* SnRuSi2As5 (space group Pca21, no. 29): PET-MAD, harmonic, on a structure that the potential relaxed and DFT didn't ratio of the lowest phonon gap's upper edge to its lower (1 if there is no gap) by a learned potential 1.16, zero-point energy by a learned potential 37.9 meV per atom, vibrational entropy at 298 K by a learned potential 272.7 J/(mol K)
* CoNiYO4 (space group P21/m, no. 11): PET-OMat, harmonic, on a structure that the potential relaxed and DFT didn't ratio of the lowest phonon gap's upper edge to its lower (1 if there is no gap) by a learned potential 1, zero-point energy by a learned potential 64.7 meV per atom, vibrational entropy at 298 K by a learned potential 126.0 J/(mol K)
* LuGaO (space group P4/nmm): PET-MAD, harmonic, on a structure that the potential relaxed and DFT didn't ratio of the lowest phonon gap's upper edge to its lower (1 if there is no gap) by a learned potential 1.7, zero-point energy by a learned potential 41.4 meV per atom, vibrational entropy at 298 K by a learned potential 98.1 J/(mol K)
* Al2Ni2O5 (space group Pmma, no. 51): PET-OMat, harmonic, on a structure that the potential relaxed and DFT didn't ratio of the lowest phonon gap's upper edge to its lower (1 if there is no gap) by a learned potential 1, zero-point energy by a learned potential 74.8 meV per atom, vibrational entropy at 298 K by a learned potential 137.7 J/(mol K)